DFT results

When zinc silicide (ZnSi5) (space group Cmmm) is calculated with DFT-r2SCAN, the volume of the unit cell (12 atoms) is 174.2 Å³ and the volume per atom is 14.52 Å³.

When BaScPd2Sb2 (space group P-3m1) is calculated with MS-PBEl, the conventional cell volume is 147.5 Å³ and the number of atoms in the cell is 6.

We ran PET-MAD-S 1.6 (machine-learned potential) on HfSi6C3Ge4 (space group R3m) and found that its cell volume (hexagonal axes) is 714.8 Å³ and its number of atoms in the cell is 42.

When the Ni-Ir compound Ni6Ir (space group I4/mmm) is calculated with DFT-r2SCAN, the volume of the conventional unit cell (14 atoms) is 157.2 Å³ and the volume per atom is 11.23 Å³.

When the Ti-Nb-Ni compound Ti2NbNi (space group Cmmm) is calculated with DFT-r2SCAN, the unit-cell volume (8 atoms) is 122.8 Å³.

When Ta2NbAu (space group P4/mmm) is calculated with DFT-HSE06, the unit-cell volume is 70.86 Å³, the number of formula units Z is 1 and the volume per atom is 17.72 Å³.

We ran MACE-MPA-0 (machine-learned potential) on AgBiS2 (silver bismuth disulfide) (space group R-3m) and found that its unit cell volume (hexagonal axes) is 272.3 Å³ and its number of formula units Z is 3.

When Sr2Ca2Sn3GeN4 (space group Pm) is calculated with HISS, the unit cell volume is 226.4 Å³ and the number of formula units Z is 1.

We ran DFT-r2SCAN on titanium tin carbide (Ti4Sn2C3) (space group P-3m1) and found that its unit-cell volume (Z = 1) is 123.7 Å³.

We ran SevenNet-l3i5 (machine-learned potential) on mercury rhodium fluoride (HgRhF6) (space group R-3) and found that its cell volume (hexagonal axes, Z = 3) is 353.9 Å³.

When the Ba-Ca-Sn compound BaCaSn (space group Pnma) is calculated with r2SCANh, the unit-cell volume (Z = 4) is 457.8 Å³.

We ran DFT-r2SCAN on K2(H3PO4)(SeO4) (space group Pc) and found that its cell volume V is 399.6 Å³ and its number of formula units Z is 2.

When indium copper selenide (InCuSe2) (space group R-3m) is calculated with DFT-HSE06, the unit-cell volume (hexagonal axes) is 319.0 Å³ and the number of formula units Z is 3.

When Na4GeO4 (space group P-1) is calculated with PET-OMAD-S (machine-learned potential), the volume of the conventional unit cell (18 atoms) is 246.0 Å³.

We ran DFT-PBEsol on Ga3P2As (space group I-4m2) and found that its volume of the conventional unit cell (12 atoms) is 250.8 Å³.

We ran DFT-PBEsol on indium aluminum oxide (InAlO2) (space group P63/mmc) and found that its volume of the unit cell is 93.85 Å³, its number of atoms in the cell is 8 and its volume per atom is 11.73 Å³.

When Si (silicon) (space group C2/m) is calculated with GFN1-xTB (tight binding), the volume of the conventional unit cell (16 atoms) is 365.7 Å³ and the volume per atom is 22.85 Å³.

We ran DFT-r2SCAN on strontium hafnium arsenide (SrHfAs2) (space group R-3m) and found that its unit cell volume (hexagonal axes, Z = 3) is 295.6 Å³.

When LiCuCdSiS4 (space group I-4) is calculated with HSEsol, the volume of the conventional unit cell (Z = 2) is 309.9 Å³ and the volume per atom is 19.37 Å³.

When the Ti-Ni-Zn compound Ti3Ni4Zn2 (space group P-3m1) is calculated with DFT-r2SCAN, the unit-cell volume (Z = 1) is 114.6 Å³ and the volume per atom is 12.73 Å³.

We ran r2SCAN+rVV10 on C12H10CdN2O4 (space group I4122) and found that its conventional cell volume is 1186 Å³, its number of formula units Z is 4 and its volume per atom is 10.22 Å³.

When hafnium titanium carbide (Hf2Ti2C) (space group P-3m1) is calculated with DFT-PBEsol, the conventional cell volume is 82.88 Å³ and the number of formula units Z is 1.

When ScHf(CN2)2N (space group P-1) is calculated with r2SCAN+rVV10, the conventional cell volume (54 atoms) is 717.1 Å³ and the volume per atom is 13.28 Å³.

When calcium platinum silicide (CaPtSi) (space group P213) is calculated with DFT-PBE, the cell volume is 259.7 Å³, the number of formula units Z is 4 and the volume per atom is 21.64 Å³.